Simulation summary

ZnPtPdBa (R3m, no. 160) | r2SCAN | average atomic basin volume of barium from Bader analysis 28.0 Å3 | average atomic basin volume of palladium from Bader analysis 23.1 Å3 | average atomic basin volume of platinum from Bader analysis 26.4 Å3 | average atomic basin volume of zinc from Bader analysis 16.5 Å3
SnHfCd2O6 (R3, no. 146), -3% biaxial strain parallel to (0001) | PBEsol | atomic volume 12.2 Å3/atom
In4MgCaS8 (R3m, no. 160) | r2SCAN + SOC (remark: The undoped crystal's own electrons and holes change the coefficient by 10 μV/K or more up to 10¹⁸ per cm³ at 900 K, and the second set's often at heavier doping and lower temperature too. Those values hang on the gap, and on giving electrons and holes the same relaxation time. r2SCAN usually makes a gap too narrow. HSE06 gives these bands a gap of 1.52 eV) | relaxation-time-normalized electrical conductivity of the undoped crystal at 600 K 0.00021 ×10¹⁸ per Ω m s | relaxation-time-normalized electrical conductivity of the undoped crystal at 900 K 0.015 ×10¹⁸ per Ω m s
AlGaBAs3 (P3m1, no. 156), under 7.5 GPa | r2SCAN (remark: without LO-TO splitting) | highest optical phonon frequency at Γ 671 cm⁻¹